Computed values

Formula  Symmetry  Theory  Result
TiCr₃Al₂C₂  P3m1  DFT (r2SCAN)  cell volume 94.88 Å³; number of formula units Z 1
ordered LiZnP₀.₅As₀.₅  R3m  CHGNet 0.3.0 (machine-learned potential)  unit cell volume (hexagonal axes, 18 atoms) 303.0 Å³; volume per atom 16.84 Å³
lithium metatantalate  Pnma  DFT (PBE)  unit cell volume 214.7 Å³; number of atoms in the cell 20
Cu16Zn8Ge7SiS32  P-42m  r²SCANh  volume of the unit cell (64 atoms) 1181 Å³
Na2LiScF6  Fm-3m  DFT (PBEsol)  unit cell volume (40 atoms) 495.0 Å³
KAgReBr3Cl3  P1  DFT (PBEsol)  conventional cell volume (9 atoms) 266.8 Å³
CsHgF2  P4/mmm  DFT (r2SCAN)  volume of the unit cell 220.2 Å³; number of formula units Z 2
Ti2IrGe5  C222  DFT (r2SCAN)  unit cell volume 248.7 Å³; number of formula units Z 2
BaHo₂CuO₅  Pnma  DFT (r2SCAN)  cell volume (Z = 4) 484.6 Å³
Rh3Pd5  I-4m2  PET-OMAD-S (machine-learned potential)  unit cell volume (16 atoms) 226.1 Å³; volume per atom 14.13 Å³
KV₂F₇  I4/mmm  r²SCAN+U  volume of the unit cell 244.8 Å³; number of atoms in the cell 20
In₃P₂Sb  I4/mmm  hybrid DFT (HSE06)  volume of the conventional unit cell 278.0 Å³; number of atoms in the cell 12